Computed values

[DFT (r2SCAN)] Ti2ZnAl (P4/mmm): ΔEf = -0.37 eV atom⁻¹
[PET-OMat-S (machine-learned potential)] In₄Hg₃CdLa₄Mg₄ (P4̄3m): ΔEf = -0.45 eV atom⁻¹
[PET-OMAD-S (machine-learned potential)] MgZnPt₂Sr (I4̄m2): ΔEf = -0.69 eV atom⁻¹
[DFT (r2SCAN)] PbFCl-type BaClF: ΔEf = -3.64 eV atom⁻¹
[DFT (r2SCAN)] TaNi2Ru (P4/mmm): ΔEf = -0.32 eV atom⁻¹
[hybrid DFT (HSE06)] Ta₃NdO₉ (P2₁/m): ΔEf = -3.14 eV atom⁻¹
[DFT (r2SCAN)] NpRa₃O₆ (C2/m): ΔEf = -3.08 eV atom⁻¹
[WC] TiPtAuLi (I-4m2) (remark: doubtful: it includes the strain energy of another functional's geometry): ΔEf = -0.62 eV atom⁻¹
[DFT (r2SCAN)] LaFeC (C2/m): ΔEf = -0.11 eV atom⁻¹
[DFT (r2SCAN)] Cu₂MgLa₂ (P4/mbm): ΔEf = -0.18 eV atom⁻¹
[DFT (r2SCAN)] CaW3O9 (Cmcm): ΔEf = -2.42 eV atom⁻¹
[DFT-PBEsol] Zr₂N₂Te (P6₃/mmc): ΔEf = -1.54 eV atom⁻¹
[DFT (r2SCAN)] NbMg₂N₃ (R3c): ΔEf = -0.99 eV atom⁻¹
[DFT (r2SCAN)] AgRbH₂I₄ (I222): ΔEf = -0.62 eV atom⁻¹
[hybrid DFT (HSE06)] Cu₃Ti₂Mg (P4/mmm): ΔEf = -0.06 eV atom⁻¹
[r2SCAN+D3(BJ)] Sn2GeSi3N8 (Cc) (remark: doubtful: it includes the strain energy of another functional's geometry): ΔEf = -0.61 eV atom⁻¹